We ran GGA-PBEsol on CdSnSeTe in P3m1, trigonal (lattice fixed to that of CdZnSeTe) and found that its DOS within ~0.2 eV of EF is 0.208 states/eV per atom and its mean carrier speed at the Fermi energy is 5.454 10⁵ m/s.

We ran r²SCAN on Sm2O2Se in P-3m1 and found that its ρ is 7.31 g/cc and its signed distance to the hull of all other phases (positive above) is -114 meV per atom.

We ran GGA-PBEsol on galena (PbS) (+1.2% (001) biaxial strain) and found that its lowest zone-center optical phonon frequency (negative if imaginary) is 41.90 cm⁻¹.

When β-brass (CuZn) in Pm-3m (+1% biaxial strain in the (111) plane) is calculated with r²SCAN, the DOS within ~0.2 eV of EF is 0.238 states/eV per atom, the mean carrier speed at the Fermi energy is 13.87 10⁵ m/s, the direction-averaged Drude plasma frequency is 9.868 eV, the in-plane Drude plasma frequency is 9.856 eV, the Drude plasma energy ħω_p along the c axis is 9.891 eV and the direction-averaged ρλ is 7.130 10⁻¹⁶ Ω m².

We ran GGA-PBEsol on K2BaMgPt in P4/nmm and found that its theoretical E_gap is 0.00 eV.

When Cs₂NaAuO₂ in Ibam, orthorhombic is calculated with r²SCAN, the E_f is -1.05 eV atom⁻¹.

We ran r2SCAN+U+rVV10 on NaMnPO4·H2O in P21 and found that its atomic volume is 9.8 Å^3/atom.

We ran r2SCAN+rVV10 on Bi₂C₄₀(CO₃)₃ in P3, trigonal and found that its E_f is -0.36 eV atom⁻¹.

We ran GGA-PBE on SnSe₉ in C2, monoclinic and found that its ρ is 4.85 g/cc, its signed distance to the hull of all other phases (positive above) is 67 meV per atom and its cohesion energy is 2.71 eV atom⁻¹.

When Nb in Im-3m is calculated with r²SCAN, the incompressibility is 179 GPa. Measurements on it find a bulk modulus of 170.2 GPa (298 K, isothermal).

We ran GGA-PBEsol on K₂BrF in P4/mmm, tetragonal and found that its isotropic shear modulus μ (Hill approximation) is 10.50 GPa, its E_Hill is 26.61 GPa, its max. Γ phonon freq. (computed cell) is 196.4 cm⁻¹, its ν (Hill average) is 0.268, its polycrystalline longitudinal elastic wave velocity vl is 3.605 km s⁻¹ and its isotropic aggregate VS is 2.030 km s⁻¹.

When Sn₂TaF₉ in P-3m1, trigonal is calculated with HSE06, of the electrons alone, at long wavelengths, the double refraction is 0.004 and the index of refraction (n) is 1.532.